According to PBE, α-Ti [P6₃/mmc] has a cell volume (2 atoms) of 34.68 Å³.
At the r2SCAN+D4 level, AlCu₂InSe₂Te₂ [P1] shows a cell volume of 204.0 Å³ and a number of atoms in the cell of 8.
According to MEAM (force field), Fe2Ni [Fd-3m] has a cell volume of 293.9 Å³, a number of formula units Z of 8 and a volume per atom of 12.24 Å³.
According to HSE06, SnTa₂ [I4/mmm] has a cell volume (Z = 2) of 113.4 Å³ and a volume per atom of 18.90 Å³.
According to r2SCANh, MgB2C2 [P-3m1] has a cell volume (Z = 1) of 45.15 Å³.
According to r²SCAN, AlGa₂Ni₅ [Cmmm] has a cell volume of 183.0 Å³, a number of atoms in the cell of 16 and a volume per atom of 11.44 Å³.
At the PW91 level, GeSi [Cm] shows a cell volume (24 atoms) of 531.0 Å³ and a volume per atom of 22.13 Å³.
According to PBE+U, GdMn₄P₁₂ [Im3̄] has a cell volume of 498.8 Å³ and a number of formula units Z of 2.
At the PBEsol level, La2Cu6Al [P-3m1] shows a cell volume of 151.3 Å³, a number of formula units Z of 1 and a volume per atom of 16.81 Å³.
At the PET-OMat-S (machine-learned potential) level, Au₃Cu₃Zn₅ [Cm] shows a cell volume (Z = 2) of 322.7 Å³ and a volume per atom of 14.67 Å³.
According to rVV10, Al2InGa [P4/mmm] has a cell volume of 81.41 Å³ and a number of formula units Z of 1.
At the HSE06 level, BiInLaSe₄Tl [P2/m] shows a cell volume (8 atoms) of 248.7 Å³.
At the r2SCAN+rVV10 level, PbS₂Sn [Pm] shows a cell volume (4 atoms) of 99.99 Å³.
According to r2SCAN+D3(BJ), S₂Si [P6₃/mmc] has a cell volume of 108.3 Å³, a number of atoms in the cell of 6 and a volume per atom of 18.06 Å³.
According to SevenNet-0 (machine-learned potential), Ir3Ru [P4/mmm] has a cell volume of 57.42 Å³ and a number of formula units Z of 1.
At the SevenNet-l3i5 (machine-learned potential) level, CrIr3 [P63/mmc] shows a cell volume of 110.5 Å³, a number of atoms in the cell of 8 and a volume per atom of 13.82 Å³.